First-principles data

GaIn2Ru2 (space group P4/mbm, tetragonal); r²SCAN; ΔH_f -0.19 eV per atom
Zn2PbMgSe4 (space group I-42m, tetragonal); LDA; direction-averaged hole mass m_h (harmonic mean) 0.739 m0
Zn2CuP2O8 (space group P-1, triclinic), -3.6% isotropic strain within the (100) plane; GAM; calculated band gap E_g 0.66 eV
NiV2Se5 (space group Cmcm); r2SCAN+rVV10; net spin moment 0.00 Bohr magnetons per atom
CoFe3V2P6O24 (space group P1, triclinic); r2SCAN+U; saturation magnetization 0.027 T
Ba3As2O8 (space group R-3m, rhombohedral); PBEsol (remark: doubtful: two programs disagree under PBEsol); calculated band gap E_g 4.32 eV
Mo2Cu3O9 (space group P-1, triclinic), at a temperature of 300 K; r²SCAN; median phonon group velocity (heat-carrying modes, κ_max direction) 1.5 km/s
TcZnF6 (space group P-31c, trigonal); r²SCAN; conduction-band density-of-states effective mass 13 m0; electron effective density of states (Nc) at 300 K 1.1e+21 cm⁻³; splitting between the lowest CB and the next like-spin CB 0.00 eV; effective mass of holes 37 m0; DOS effective mass m*_DOS (holes) 30 m0; N_V (300 K) 4.1e+21 cm⁻³
Ta3AgO8 (space group Ibam, orthorhombic); r²SCAN; Ag-projected mean phonon frequency 74 1/cm; Ta-projected mean phonon frequency 181 1/cm; O-projected mean phonon frequency 468 1/cm
BeAgCsF4 (space group P2_1/m, monoclinic); r²SCAN; ΔH_f -2.75 eV per atom
CoZr4N2 (space group Cmcm, orthorhombic); r²SCAN; V/N 15.0 Å³/atom
Ni12Yb2As7 (space group P-6, hexagonal); r²SCAN; ρ × λ (worst axis) 28.9 ×10⁻¹⁶ Ω m²
Nb3Te (space group Pm-3n, cubic); PBEsol + spin-orbit coupling; EPC constant λ 0.58; partial λ of the lowest three phonon branches relative to λ_tot 14 %; superconducting transition temperature 2.9 K; anisotropic superconducting transition temperature 3.0 K; McMillan superconducting critical temperature 3.1 K; Allen–Dynes T_c 3.2 K; vs measured: superconducting temperature = 2.5 K (A15)
Au2Ba (space group P6/mmm, hexagonal); mBEEF; calculated band gap E_g 0.00 eV
OsMnSn4 (space group I422); SevenNet-0 (machine-learned potential); second-order elastic constant C44 3.63 GPa; highest Γ-point phonon frequency of the simulation cell 140.1 1/cm; polycrystalline Poisson's ratio ν (Hill average) 0.440; longitudinal sound speed in the polycrystalline material 2.977 km/s; transverse sound velocity v_t of the polycrystalline aggregate 0.978 km/s; Debye temperature Θ_D from the average sound velocity 121.2 K
Sr3Te2O9 (space group P6_3/mmc, hexagonal); r²SCAN; energy above hull (E_hull) 62 meV atom⁻¹; crystal binding energy relative to isolated atoms 4.65 eV per atom; mass per unit volume 5.67 g cm⁻³; formation energy E_f calculated with spin–orbit coupling (SOC) -2.104 eV per atom